DFT results

According to PET-MAD-S 1.6 (machine-learned potential), orthorhombic MoTi3CN (No. 38) has a unit cell volume of 150.1 Å³, a number of atoms in the cell of 12 and a volume per atom of 12.51 Å³.
According to DFT (r2SCAN), orthorhombic PaReN3 (No. 62) has a unit cell volume of 236.8 Å³ and a number of formula units Z of 4.